According to r²SCAN shifted to the HSE06 gap, monoclinic USrBa2O6 (space group P21/c) has a refractive index at long wavelengths of 1.93, an electronic permittivity of 3.71, a refractive index at 589 nm of 1.96, a birefringence at long wavelengths of 0.017, a birefringence at 589 nm of 0.018 and a Abbe number of 36.
At the PET-MAD-S 1.6 (machine-learned potential) level, rhombohedral Ge5S2Se2Te (space group R3m) shows a lowest optical phonon at the zone centre (negative if imaginary) of 39.11 cm⁻¹.